Computed values

Within r2SCAN, Ca1 O4 Sc2 (Cmcm) is found to have an energy above hull of 16 meV/atom, a cohesive energy of 6.75 eV/atom and a density of 3.89 g/cm³. When Ca1 O4 Sc2 (Pnma) is measured, the density is 3.89 g/cm³. Ho7 I12 Pt1 (R-3) was studied in r2SCAN+rVV10 (remark: 4f levels left out), where its energy above hull equals 7 meV/atom, its density equals 6.68 g/cm³, its net moment without 4f moments equals 0.00 μB per formula unit and its formation energy with spin-orbit coupling equals -1.469 eV/atom. In experiments on Ho7 I12 Pt1 (R-3), the density is 6.452 g/cm³ (single crystal, 293 K, X-ray density, single-crystal X-ray diffraction). Within r2SCAN, Cs1 Nb1 O6 Pu1 (Imma) is found to have an energy above hull of 66 meV/atom, a cohesive energy of 5.73 eV/atom, a density of 6.05 g/cm³ and a formation energy with spin-orbit coupling of -2.737 eV/atom. Within r2SCAN+U, AgCuF3 (P4/mmm) is found to have an energy above hull of 55 meV/atom and a density of 6.05 g/cm³. AgCuCdSiTe4 (I-4) was studied in r2SCAN+rVV10, where its energy above hull equals 12 meV/atom, its cohesive energy equals 3.13 eV/atom, its density equals 5.85 g/cm³ and its formation energy with spin-orbit coupling equals -0.184 eV/atom. Within r2SCAN, Cm3NbO7 (Cmcm) is found to have an energy above hull of 8 meV/atom, a cohesive energy of 6.83 eV/atom, a density of 10.01 g/cm³, a net moment of 0.00 μB per formula unit and a formation energy with spin-orbit coupling of -3.388 eV/atom. Within r2SCAN+U, Bi17 O33 W3 (P1) is found to have an energy above hull of 53 meV/atom and a density of 9.01 g/cm³. Within r2SCAN+rVV10, Sb3TeCl7 (Cm) is found to have an energy above hull of 74 meV/atom, a cohesive energy of 2.70 eV/atom, a density of 3.46 g/cm³ and a formation energy with spin-orbit coupling of -0.869 eV/atom. Ca2 O3 Zn1 (Cmc2_1) was studied in r2SCAN, where its energy above hull equals 100 meV/atom, its cohesive energy equals 4.95 eV/atom and its density equals 3.65 g/cm³. Within r2SCAN+rVV10, Ag2 Cs2 Te4 Ti1 (C222) is found to have an energy above hull of 0.0 meV/atom, a cohesive energy of 3.40 eV/atom, a density of 5.46 g/cm³ and a formation energy with spin-orbit coupling of -0.863 eV/atom. Gd2 O7 Si2 (P4_12_12) was studied in r2SCAN, where its energy above hull equals 12 meV/atom, its cohesive energy equals 6.82 eV/atom and its density equals 5.79 g/cm³. As measured, Gd2 O7 Si2 (Pna21) has a density of 5.33 g/cm³ (directly measured density). Na2CaUO4 (P2/m) was studied in r2SCAN+U, where its energy above hull equals 29 meV/atom and its density equals 5.63 g/cm³. Within r2SCAN+rVV10, SbSAt (Pnma) is found to have an energy above hull of 0.0 meV/atom, a density of 6.42 g/cm³ and a formation energy with spin-orbit coupling of -0.265 eV/atom. Within r2SCAN, B6 Ca1 Hf1 O18 Sr6 (R-3) is found to have an energy above hull of 0.0 meV/atom, a cohesive energy of 6.50 eV/atom, a density of 4.48 g/cm³ and a formation energy with spin-orbit coupling of -3.139 eV/atom. Within r2SCAN+rVV10, Bi2 Cs2 Lu1 Na1 (Ibam) is found to have an energy above hull of 0.0 meV/atom, a cohesive energy of 2.80 eV/atom, a density of 5.84 g/cm³ and a formation energy with spin-orbit coupling of -0.728 eV/atom. β-SnF2 (P212121) was studied in r2SCAN, where its energy above hull equals 8 meV/atom, its cohesive energy equals 4.07 eV/atom, its density equals 4.75 g/cm³ and its formation energy with spin-orbit coupling equals -2.387 eV/atom. When SnF2 (C2/c) is measured, the cohesive energy is 3.81 eV per atom (heats of formation) and the formation enthalpy is -648.5 kJ/mol (298.15 K). When SnF2 (monoclinic, C2/c) is measured, the density is 4.875 g/cm³ (single crystal, 293 K, X-ray). BaTiSiO5 (C2/c) was studied in r2SCAN, where its energy above hull equals 70 meV/atom, its cohesive energy equals 6.43 eV/atom and its density equals 4.68 g/cm³. Cr1 F9 Tl3 Zn2 (C2/m) was studied in r2SCAN+U, where its energy above hull equals 27 meV/atom, its density equals 7.42 g/cm³ and its formation energy with spin-orbit coupling equals -2.336 eV/atom. Within r2SCAN+U+rVV10, Ca2PbVCl8 (P2/m) is found to have an energy above hull of 49 meV/atom, a density of 3.23 g/cm³ and a formation energy with spin-orbit coupling of -2.044 eV/atom. Within r2SCAN, K6 O9 S2 (Fm-3m) is found to have an energy above hull of 22 meV/atom, a cohesive energy of 4.02 eV/atom and a density of 2.37 g/cm³. Within r2SCAN, Ba4 Ga1 Nb1 O8 (P2_1/c) is found to have an energy above hull of 0.0 meV/atom, a cohesive energy of 5.81 eV/atom and a density of 5.94 g/cm³. InGa7O12 (P-1) was studied in r2SCAN, where its energy above hull equals 7 meV/atom, its cohesive energy equals 4.87 eV/atom and its density equals 6.04 g/cm³. C32H34B2N4O4 (P-1) was studied in r2SCAN+rVV10, where its energy above hull equals 167 meV/atom, its cohesive energy equals 5.07 eV/atom and its density equals 1.35 g/cm³. Within r2SCAN, Ce3 Li1 Na3 S8 (R-3m) is found to have an energy above hull of 80 meV/atom, a cohesive energy of 4.46 eV/atom and a density of 3.42 g/cm³.